formula; symmetry; functional; remark; result
SrMgC; Pnma, orthorhombic; r²SCAN+rVV10; -; magnetic moment 0.00 μB/formula unit
Bi15GaZr16O56; R-3m; DFT-r2SCAN; -; magnetic moment per formula unit 0.00 μB
La5Au2Zn; I4/mcm, tetragonal; DFT-r2SCAN; -; total magnetic moment 0.76 μB per formula unit
Co4Fe2PtNi3; P4mm; DFT-PBEsol; another spin order may be lower; magnetic moment per formula unit 14.34 μB
Aurivillius-phase SBT; Cmc21, orthorhombic; DFT-HSE06; -; total magnetic moment 0.00 μB per formula unit
AgHg2InS4; Cm, monoclinic; DFT-r2SCAN; -; total spin moment per formula unit 0.00 μB
ThHfO4; P2/c, monoclinic; DFT-r2SCAN; -; net moment 0.00 μB/formula unit
CsAuBrCl2; Imm2; r²SCAN+rVV10; -; net moment per formula unit 0.00 μB
Ca2OsC; Immm, orthorhombic; r²SCAN+rVV10; -; total magnetic moment 0.00 μB per formula unit
dichromium triselenide (Cr2Se3); R-3, rhombohedral; DFT-PBEsol; -; magnetic moment 0.01 μB/formula unit
LaBi3Fe4O12; Pm, monoclinic; DFT-r2SCAN; -; total magnetic moment per formula unit 0.00 μB
CsLiHg2Br6; P32, trigonal; r²SCAN+rVV10; -; net magnetic moment 0.00 μB/formula unit
PtPd3Ni4; I4/mmm, tetragonal; DFT-HSE06; -; M_tot 5.76 μB per formula unit
Fe9Al8In4; P1, triclinic; DFT-r2SCAN; another spin order may be lower; magnetic moment 19.02 μB per formula unit
nadorite (PbSbO2Cl); -; r²SCAN+U; -; magnetic moment 0.00 μB per formula unit
Fe6GaTl; P4/mmm, tetragonal; DFT-r2SCAN; another spin order may be lower; M_tot 15.21 μB per formula unit